Calculated properties

We ran r²SCAN+rVV10 on the α-Ta(100)/rhombohedral Ga2O3(01-12) interface (remark: this method failed a lab check: work of separation) and found that its work of separation is 3.01 J/m^2. We ran r²SCAN+rVV10 on the cubic LuMg(100)/monoclinic Ca3V2O8(201) interface (remark: this method failed a lab check: work of separation) and found that its work of separation is 0.93 J/m^2. We ran r²SCAN+rVV10 on the cubic RbBr(110)/cubic Ba2MgWO6(110) interface and found that its work of separation is 0.518 J/m^2, its shortest nearest-neighbour distance across the interface is 2.64 Å and its interface dipole is -1.43 eV. We ran r²SCAN+rVV10 on the cubic InSb(110)/cubic BAs(110) interface and found that its work of separation is 0.98 J/m^2, its shortest nearest-neighbour distance across the interface is 2.34 Å and its interface dipole is -0.67 eV. When the cubic Y2O3(110)/cubic antiperovskite K3AuO(110) interface is calculated with r²SCAN+rVV10, the work of separation is 1.10 J/m^2, the shortest nearest-neighbour distance across the interface is 2.17 Å and the interface dipole is 2.59 eV. When the sodalite-type Ca4Al6O13(100)/tetragonal Cu2HgSiTe4(001) interface is calculated with r²SCAN+rVV10, the work of separation is 0.56 J/m^2, the shortest nearest-neighbour distance across the interface is 1.89 Å and the interface dipole is -0.93 eV. When P-3m1 Ba3MgNb2O9(0001) on P63mc ZnO(11-20) is calculated with r²SCAN+rVV10, the work of separation is 1.31 J/m^2, the shortest nearest-neighbour distance across the interface is 1.98 Å and the interface dipole is -2.42 eV. When P42/mnm IrO2(110) on I41/amd Mg2NF(001) is calculated with r²SCAN+rVV10 (remark: this method failed a lab check: work of separation), the work of separation is 1.77 J/m^2. We ran r²SCAN+rVV10 on the hexagonal PtSn(10-11)/trigonal TiS2(0001) interface (remark: this method failed a lab check: work of separation) and found that its work of separation is 1.16 J/m^2. We ran r²SCAN+rVV10 on the W(110)–LaScO3(100) interface (remark: this method failed a lab check: a work of adhesion's change between two substrates) and found that its work of separation is 2.05 J/m^2, its work of adhesion (capped at twice the metal surface energy) is 2.05 J/m^2 and its contact angle θ is 118 degrees. We ran r²SCAN+rVV10 on the cubic HfO2(110)/cubic InP(110) interface and found that its work of separation is 0.88 J/m^2, its shortest nearest-neighbour distance across the interface is 2.03 Å and its interface dipole is -1.86 eV. We ran r²SCAN+rVV10 on the trigonal Sb2Te(0001)/trigonal SnS2(0001) interface (remark: this method failed a lab check: work of separation) and found that its work of separation is 0.26 J/m^2. When the rutile IrO2(100)/hexagonal ScB2(10-11) interface is calculated with r²SCAN+rVV10, the work of separation is 4.87 J/m^2, the shortest nearest-neighbour distance across the interface is 1.43 Å and the ΔΦ (IrO2 relative to ScB2) is 2.27 eV. We ran r²SCAN+rVV10 on the orthorhombic Sr2Ta2O7(010)/perovskite GdGaO3(001) interface and found that its work of separation is 1.24 J/m^2, its shortest nearest-neighbour distance across the interface is 2.36 Å and its interface dipole is -2.24 eV. When the Cu(111)–B-terminated TiB2(0001) interface is calculated with r²SCAN+rVV10, the work of separation is 4.04 J/m^2, the work of adhesion (capped at twice the metal surface energy) is 3.71 J/m^2, the contact angle θ is 0 degrees and the interfacial separation is 1.82 Å. When the fcc Au(110)/orthorhombic Sr2Ta2O7(010) interface is calculated with r²SCAN+rVV10 (remark: this method failed a lab check: work of separation), the work of separation is 0.733 J/m^2. When Fm-3m CoSi2(110) on Pnma NdGaO3(100) is calculated with r²SCAN+rVV10 (remark: this method failed a lab check: work of separation), the work of separation is 2.06 J/m^2. We ran r²SCAN+rVV10 on the rhombohedral Sb2Te3(0001)/orthorhombic Ag2BaSnSe4(010) interface and found that its work of separation is 0.24 J/m^2, its shortest nearest-neighbour distance across the interface is 3.53 Å and its interface dipole is -0.15 eV. When TiN(001) on ThO2(111) (fluorite structure) is calculated with r²SCAN+rVV10 (remark: this method failed a lab check: a work of adhesion's change between two substrates), the work of separation is 0.780 J/m^2, the work of adhesion (capped at twice the metal surface energy) is 0.782 J/m^2 and the contact angle θ is 124 degrees. We ran r²SCAN+rVV10 on the cubic CsPbBr3(100)/tetragonal Cs2HgO2(001) interface and found that its work of separation is 0.38 J/m^2, its shortest nearest-neighbour distance across the interface is 2.54 Å and its interface dipole is 3.03 eV. When the orthorhombic MoO3(100)/cubic GaN(110) interface is calculated with r²SCAN+rVV10, the work of separation is 0.33 J/m^2, the shortest nearest-neighbour distance across the interface is 2.07 Å and the interface dipole is 0.56 eV. When Ag(001) on B-ended MoB2(0001) (rhombohedral MoB2 structure) is calculated with r²SCAN+rVV10, the work of separation is 2.30 J/m^2, the work of adhesion (capped at twice the metal surface energy) is 2.30 J/m^2, the contact angle θ is 39 degrees and the interfacial separation is 2.19 Å. We ran r²SCAN+rVV10 on Im-3m Fe(110) on Pm-3m KMgF3(100), fit 3 (remark: this method failed a lab check: work of separation) and found that its work of separation is 0.525 J/m^2. When P4/mmm TiAlN2(001) [rock salt (100)] on I-42m Cu2CdSnS4(001) is calculated with r²SCAN+rVV10 (remark: this method failed a lab check: work of separation), the work of separation is 1.84 J/m^2.